DFT results

CuInGeSe4 (I-4)
functional: r²SCAN
volume of the unit cell: 349.4 Å³
number of formula units Z: 2

trigonal ZrCrCN (P3m1, trigonal)
functional: PBEsol
volume of the unit cell (Z = 1): 42.58 Å³

tetragonal MgTlAs (P4/nmm, tetragonal)
functional: r²SCAN+rVV10
volume of the unit cell (Z = 2): 150.2 Å³

trigonal Ta₂MoN₃ (P3, trigonal)
functional: r²SCAN
volume of the unit cell: 134.9 Å³
number of atoms in the cell: 12

orthorhombic La₂SiO₄Te (Pbcm, orthorhombic)
functional: r²SCAN
volume of the unit cell (Z = 4): 539.8 Å³
volume per atom: 16.87 Å³

GaAlN2 (Pmc21)
functional: PET-OMAD-S (machine-learned potential)
volume of the unit cell (8 atoms): 87.38 Å³

Ca2Mg3WC4 (P-3m1)
functional: r²SCANh
volume of the unit cell: 296.2 Å³
number of formula units Z: 2

Ta2WGe6 (C222)
functional: r²SCAN+rVV10
volume of the unit cell (18 atoms): 282.2 Å³
volume per atom: 15.68 Å³

Mg3ScS4 (Cmmm)
functional: vdW-DF-C09
volume of the unit cell: 282.4 Å³
number of atoms in the cell: 16
volume per atom: 17.65 Å³

rhombohedral Lu₂PbI₂ (R-3m, rhombohedral)
functional: rVV10
volume of the unit cell (hexagonal axes): 517.7 Å³
number of atoms in the cell: 15

orthorhombic Co₆Al₅Si (Cmmm, orthorhombic)
functional: HSEsol
remark: doubtful
volume of the unit cell: 262.0 Å³
number of formula units Z: 2

BiHf2TaO8 (P1)
functional: r²SCAN
volume of the unit cell: 140.2 Å³
number of atoms in the cell: 12